Computed values

crystal & space group & system & method & remark & result \\
\hline
monoclinic Tl$_{2}$AuF$_{8}$ & C2/m, No. 12 & - & r²SCAN & - & field gradient Vzz (Tl) 18.8 ×10²¹ V/m²; field gradient's asymmetry (Tl) 0.63 \\
rhombohedral ScCu$_{9}$In$_{2}$ & R$\bar{3}$m, No. 166 & - & r²SCAN & - & unscreened plasma energy of free electrons 4.99 eV; least unscreened plasma energy over polarisations 4.76 eV; lowest plasmon 11.81 eV; plasmonic quality −ε1/ε2 at 633 nm 0.63; sunlight absorbed by an opaque piece 28 %; daylight through a 10 nm film 25 % \\
monoclinic Cr$_{2}$MoF$_{8}$ & C2/m, No. 12 & - & r2SCAN+U & has imaginary modes; may be too low, without LO-TO splitting & highest phonon frequency 662 cm-1 \\
orthorhombic Nb$_{5}$Ir$_{7}$ & Pmm2, No. 25 & Ag replacing Ir (site 5 of 5), 1-in-14 replacement & MACE-MPA-0 (machine-learned potential) & - & substitution energy 1.69 eV \\